Simulation summary

According to HSE06, RbKAuBi [No. 11] has an electron band mass of 0.26 m_0.

At the r2SCAN level, Y2WO3(SeO3)3 [No. 2] shows an electron band mass of 8.50 m_0.

At the vdW-DF2 level, BiSbS2Te [No. 10] shows an electron band mass of 0.18 m_0.

According to r2SCAN, Na2CuPt2O6 [No. 12] has an electron band mass of 15.00 m_0.

At the r2SCAN+D3(BJ) level, ZrTeFI [R3m] shows an electron band mass of 1.13 m_0.

According to r2SCAN+rVV10, Ba4GeI4 [No. 12] has an electron band mass of 0.48 m_0.

At the r2SCAN level, K2Na2PbO4 [No. 12] shows an electron band mass of 0.39 m_0.

At the r2SCAN level, Sr3Ta2O8 [R-3m] (+2% uniaxial strain along [1-100], other dimensions held) shows an electron band mass of 0.44 m_0.